{"formula": "ordered GaAs0.25Sb0.75", "sg": "P-4m2, No. 115", "xc": "r2SCAN", "formation energy from the elements [eV/atom]": -0.3}
{"formula": "CrFeP2", "sg": "Pmn21, No. 31", "xc": "r2SCAN", "total magnetic moment per atom [μ_B/atom]": 0.8}
{"formula": "CdPSb", "sg": "C2, No. 5", "xc": "AMSET without the carriers' screening of phonons (r2SCAN's bands fitted to HSE06's, with spin-orbit coupling)", "Seebeck coefficient calculated with AMSET at 600 K and a hole concentration of 10¹⁹ cm⁻³ [uV/K]": 326, "Fröhlich scattering rate for holes in the pristine material at 600 K [per ps]": 46.6}
{"formula": "tetragonal Heusler CoRh2Sb", "case": "(100) surface plane, 5.9 Å thick", "xc": "PET-OMat-S (machine-learned potential)", "surface energy per unit area [J m-2]": 1.6}